Computed values

Calculations on C$_{8}$H$_{7}$KO$_{2}$Se (P2$_{1}$/c, No. 14) with r²SCAN+rVV10 yield an overall nucleus-to-nucleus thickness of the 2D sheet of 15.21 Å, a bulk layer spacing d of 14.76 Å and a min. interlayer contact length of 2.28 Å.